Calculations on KH2I (P21/m) with r2SCAN+D3(BJ) (remark: doubtful) yield a lowest q = 0 optical phonon frequency ν_opt (minus sign if imaginary) of -192.0 cm^-1.
Calculations on LaScPt₂Zn (I-4m2) (+1.5% biaxial strain in the (001) plane) with PET-OMAD-S (machine-learned potential) yield a lowest q = 0 optical phonon frequency ν_opt (minus sign if imaginary) of 58.11 cm^-1.
With DFT-PBEsol, we obtain for BaPdCdGa (R3m) (+1% uniaxial strain along [0001]) a lowest q = 0 optical phonon frequency ν_opt (minus sign if imaginary) of 63.56 cm^-1.
With DFT-PBEsol, we obtain for Cu₂ZnZrSe₄ (I-42m) a lowest q = 0 optical phonon frequency ν_opt (minus sign if imaginary) of 44.55 cm^-1.
Calculations on InAl₃As₂Sb₂ (R3m) (-1.5% biaxial strain in the (0001) plane) with DFT-r2SCAN yield a lowest q = 0 optical phonon frequency ν_opt (minus sign if imaginary) of 41.74 cm^-1.
Calculations on Ag₂CdGeS₄ (I-42m) (on the lattice of Ag2CdSnS4) with DFT (LDA) yield a lowest q = 0 optical phonon frequency ν_opt (minus sign if imaginary) of 45.76 cm^-1.
Calculations on Lu₃GaC (Pm-3m) with DFT-PBEsol yield a lowest q = 0 optical phonon frequency ν_opt (minus sign if imaginary) of 73.90 cm^-1.
Calculations on Ti2Ni (I4/mmm) (+2.4% biaxial strain in the (001) plane, other dimensions held) with PET-OMAD-S (machine-learned potential) yield a lowest q = 0 optical phonon frequency ν_opt (minus sign if imaginary) of 162.3 cm^-1.
Calculations on Hg₂MgZn₃S₆ (Cm) (+2.25% shear strain between [001] and [010]) with DFT-PBEsol yield a lowest q = 0 optical phonon frequency ν_opt (minus sign if imaginary) of 20.00 cm^-1.
Calculations on chalcopyrite cadmium germanium diphosphide (I-42d) (-1.5% uniaxial strain along [001]) with optB88-vdW yield a lowest q = 0 optical phonon frequency ν_opt (minus sign if imaginary) of 59.53 cm^-1.
With DFT-r2SCAN, we obtain for Hg₂TiSe₂S₂ (Fmm2) a lowest q = 0 optical phonon frequency ν_opt (minus sign if imaginary) of 20.46 cm^-1.
Calculations on Mg2GeO4 (Fd-3m) (+1.5% uniaxial strain along [001]) with DFT-r2SCAN yield a lowest q = 0 optical phonon frequency ν_opt (minus sign if imaginary) of 207.3 cm^-1.
With DFT-HSE06, we obtain for CsF₂ (I4/mmm) (+3.6% shear strain between [110] and [001]) a lowest q = 0 optical phonon frequency ν_opt (minus sign if imaginary) of 105.1 cm^-1.
With PET-MAD-S 1.6 (machine-learned potential), we obtain for HfTi₂In (P4/mmm) a lowest q = 0 optical phonon frequency ν_opt (minus sign if imaginary) of 126.1 cm^-1.
Calculations on Ti3Fe2Ga3 (P-62m) with DFT-PBEsol yield a lowest q = 0 optical phonon frequency ν_opt (minus sign if imaginary) of 121.1 cm^-1.
Calculations on TiTaGaC (P-3m1) (-3% biaxial strain in the (0001) plane) with DFT-r2SCAN yield a lowest q = 0 optical phonon frequency ν_opt (minus sign if imaginary) of 78.82 cm^-1.
Calculations on GaAlN2 (P4/mmm) (at 12 GPa) with DFT-HSE06 yield a lowest q = 0 optical phonon frequency ν_opt (minus sign if imaginary) of 249.7 cm^-1.
With DFT-r2SCAN, we obtain for ScSbO₄ (I4₁/a) a lowest q = 0 optical phonon frequency ν_opt (minus sign if imaginary) of -94.85 cm^-1.
Calculations on RhAsSe (P213) (-0.75% biaxial strain in the (111) plane) with DFT-PBEsol yield a lowest q = 0 optical phonon frequency ν_opt (minus sign if imaginary) of 123.7 cm^-1, an average ε_∞ of 20.94 and a directionally averaged long-wavelength refractive index of 4.576.
With PET-OMat-S (machine-learned potential), we obtain for Ca₂PtAu (Amm2) a lowest q = 0 optical phonon frequency ν_opt (minus sign if imaginary) of 63.27 cm^-1.
Calculations on ZrVO₄ (Pc) with DFT-PBEsol yield a lowest q = 0 optical phonon frequency ν_opt (minus sign if imaginary) of 130.0 cm^-1.
With DFT-PBEsol, we obtain for AgPN₂ (I-42d) (at 4 GPa) a lowest q = 0 optical phonon frequency ν_opt (minus sign if imaginary) of 97.58 cm^-1, an average ε_∞ of 6.195, a directionally averaged long-wavelength refractive index of 2.489 and a Δn (n_e − n_o) of -0.072.
With DFT-r2SCAN, we obtain for Ga5As3Sb2 (I-4m2) a lowest q = 0 optical phonon frequency ν_opt (minus sign if imaginary) of 50.44 cm^-1, a directionally averaged lattice thermal conductivity κ_L at 300 K of 20.38 W m-1 K-1, a lattice thermal conductivity perpendicular to the c axis at 300 K of 23.25 W m-1 K-1 and an isotropic average of the lattice thermal conductivity tensor at 300 K in the absence of isotopic disorder of 20.79 W m-1 K-1.
Calculations on cinnabar (mercury(II) sulfide) (P3₂21) (+1% biaxial strain in the (0001) plane) with PET-OMAD-S+D3(BJ) (machine-learned potential) yield a lowest q = 0 optical phonon frequency ν_opt (minus sign if imaginary) of 35.54 cm^-1.
Calculations on BaSb₂Te₄ (R-3m) with DFT (LDA) yield a lowest q = 0 optical phonon frequency ν_opt (minus sign if imaginary) of 39.11 cm^-1.
Calculations on Cd₃HgS₂Se₂ (R3m) (+2.25% shear strain between [0001] and [11-20]) with DFT-HSE06 yield a lowest q = 0 optical phonon frequency ν_opt (minus sign if imaginary) of 23.93 cm^-1.
Calculations on Cd2SnGeAs4 (I-4) with DFT-r2SCAN yield a lowest q = 0 optical phonon frequency ν_opt (minus sign if imaginary) of 45.37 cm^-1, a directionally averaged lattice thermal conductivity κ_L at 300 K of 7.546 W m-1 K-1, a lattice thermal conductivity perpendicular to the c axis at 300 K of 7.684 W m-1 K-1, a c-axis κ_lat at 300 K of 7.269 W m-1 K-1 and an isotropic average of the lattice thermal conductivity tensor at 300 K in the absence of isotopic disorder of 7.641 W m-1 K-1.
Calculations on NdFeSi3 (I4mm) with DFT-PBEsol yield a lowest q = 0 optical phonon frequency ν_opt (minus sign if imaginary) of 137.2 cm^-1.
With PET-OMat-S (machine-learned potential), we obtain for Ti₆HfNb₂In₃ (Cmmm) (-2.4% biaxial strain in the (001) plane) a lowest q = 0 optical phonon frequency ν_opt (minus sign if imaginary) of 62.25 cm^-1.
With PET-OMat-S+D3(BJ) (machine-learned potential), we obtain for In2Ga3N5 (I-4m2) a lowest q = 0 optical phonon frequency ν_opt (minus sign if imaginary) of 84.04 cm^-1.
Calculations on Ni3Sn-type MoRh₃ with DFT-r2SCAN yield a lowest q = 0 optical phonon frequency ν_opt (minus sign if imaginary) of 108.3 cm^-1.
With DFT-HSE06, we obtain for AuBiS₂ (R-3m) (+0.75% biaxial strain in the (0001) plane) a lowest q = 0 optical phonon frequency ν_opt (minus sign if imaginary) of 35.75 cm^-1.